Calculated properties

At the r2SCAN meta-GGA level, iridium disulfide (space group Pa3̄, cubic) (remark: the magnetic order is undecided) shows a total spin moment per formula unit of 0.67 μB.
According to r2SCAN meta-GGA, Ca8Al3 (space group P1) (remark: the magnetic order is undecided) has a total magnetic moment of 0.16 μB per formula unit.
At the r2SCAN+rVV10 level, Ta₂PtSe₆ (space group C2/m, monoclinic) shows a total magnetic moment of 0.00 μB/formula unit.
At the r2SCAN meta-GGA level, Sr₆Te₂O₁₃ (space group P1, triclinic) shows a magnetic moment per formula unit of 0.00 μB.